compound, space group, theory, remark, result, experiment
orthorhombic PaPdTlSe3, Cmcm, HSE06, -, computed minimum direct energy gap 1.52 eV; computed band-gap energy (incl. SOC) 1.10 eV; computed spin-orbit-corrected direct band-gap energy 1.34 eV, -
y-yttrium pyrosilicate, -, r2SCAN, -, computed minimum direct energy gap 5.27 eV, -
trigonal YGdCs2S4, P-3m1, r2SCAN+rVV10, -, computed minimum direct energy gap 2.53 eV, -
KTlB2Br8, R-3, HSE06, -, computed minimum direct energy gap 5.62 eV; computed band-gap energy (incl. SOC) 4.90 eV; computed spin-orbit-corrected direct band-gap energy 4.96 eV, -
triclinic AlSrSi5O2N7, P1, HSE06, -, computed minimum direct energy gap 5.21 eV, -
KGeSb, R-3m, HSE06, -, computed minimum direct energy gap 0.84 eV, -
monoclinic ZrSmF7, P21, HSE06, 4f levels left out, computed minimum direct energy gap 8.46 eV, -
monoclinic Sb3O4F7, P21/m, HSE06, -, computed minimum direct energy gap 3.74 eV; computed band-gap energy (incl. SOC) 3.40 eV, -
monoclinic sodium orthoniobate, P2/c, HSEsol, -, computed minimum direct energy gap 5.73 eV; computed band-gap energy (incl. SOC) 5.67 eV; density ρ 3.97 g/cm3; decomposition energy ΔE_d (compound minus competing phases) 9 meV atom⁻¹, "Na3NbO4 (monoclinic, C2/m): density 3.84 g/cm³"
trigonal ZnY6Ge2S14, P3, HSE06, -, computed minimum direct energy gap 3.04 eV, -
triclinic Ga4Ba3O9, P-1, HSE06, -, computed minimum direct energy gap 4.74 eV; computed band-gap energy (incl. SOC) 4.67 eV, -
monoclinic BiKP4O12, P21, HSE06, -, computed minimum direct energy gap 6.65 eV; computed band-gap energy (incl. SOC) 5.27 eV; computed spin-orbit-corrected direct band-gap energy 5.32 eV, -
tetragonal lithium calcium silicate, I-42m, HSE06, -, computed minimum direct energy gap 7.73 eV, -
orthorhombic SnHgAg2Se4, Pmn21, HSE06, -, computed minimum direct energy gap 0.43 eV; computed band-gap energy (incl. SOC) 0.38 eV, -
PaNbO5, P2221, HSE06, -, computed minimum direct energy gap 4.01 eV; computed band-gap energy (incl. SOC) 3.99 eV; computed spin-orbit-corrected direct band-gap energy 3.99 eV, -
monoclinic K2GeTe4, P21/c, r2SCAN+rVV10, -, computed minimum direct energy gap 1.38 eV, -
trigonal magnesium phosphide, P-3m1, HSE06, -, computed minimum direct energy gap 2.65 eV, Mg3P2 (Ia-3): band gap 1.6 eV (approximate value)
monoclinic C4H14I6N2Pb, P21/c, HSE06, -, computed minimum direct energy gap 2.82 eV; computed band-gap energy (incl. SOC) 1.99 eV; computed spin-orbit-corrected direct band-gap energy 1.99 eV, -
tetragonal Cd2BiBF4, I-4, HSE06, -, computed minimum direct energy gap 1.78 eV; density ρ 4.25 g/cm3; decomposition energy ΔE_d (compound minus competing phases) -4 meV atom⁻¹, -
Mg4TeSe3, R3m, HSE06, -, computed minimum direct energy gap 2.46 eV, -
monoclinic FeAgLaCaO6, Pc, HSE06, -, computed minimum direct energy gap 1.63 eV, -
monoclinic Ce3BaS6, P21/m, HSE06, -, computed minimum direct energy gap 0.78 eV, -
monoclinic Y3Tl5S12, C2/m, HSE06, -, computed minimum direct energy gap 1.14 eV, -
trigonal CoBiNaCl6, P-31c, HSE06, -, computed minimum direct energy gap 4.10 eV; computed band-gap energy (incl. SOC) 3.93 eV, -